Calculated properties

When Zr on La's site in amorphous La2O3 is calculated with HSE06 (remark: this method failed its lab check; a learned potential made the glass; the carrier often lies away from the defect), the site-to-site standard deviation of the ε(+1/0) transition level relative to the valence band maximum is 0.31 eV, the site-to-site standard deviation of the ε(0/-1) transition level relative to the valence band maximum is 0.15 eV and the site-to-site standard deviation of the ε(+1/-1) transition level relative to the valence band maximum is 0.17 eV.
When cobalt at an interstitial site in a-SiO2 is calculated with HSE06 (remark: this method failed its lab check; a learned potential made the glass; HSE06 spreads holes too much in silica), the site-to-site standard deviation of the ε(+2/+1) transition level relative to the valence band maximum is 0.25 eV and the site-to-site standard deviation of the ε(+1/0) transition level relative to the valence band maximum is 0.62 eV.
We ran HSE06 on F on O's site in amorphous Si4O5N2 (remark: this method failed its lab check in oxides; a learned potential made the glass; HSE06 spreads holes too much in silica) and found that its site-to-site standard deviation of the ε(0/-1) transition level relative to the valence band maximum is 0.67 eV.